DFT results

Within strained cells' levels (r2SCAN, without spin-orbit coupling), monoclinic NbSe2I2 (space group C2/m) is found to have a deformation potential E_def of the valence band of 0.8 eV.

Within strained cells' levels (r2SCAN, without spin-orbit coupling), rhombohedral BiLa3S6 (space group R-3) is found to have a deformation potential E_def of the valence band of 0.4 eV.

Within strained cells' levels (r2SCAN, without spin-orbit coupling), trigonal zirconium diselenide (ZrSe2) (space group P-3m1) is found to have a deformation potential E_def of the valence band of 2.9 eV.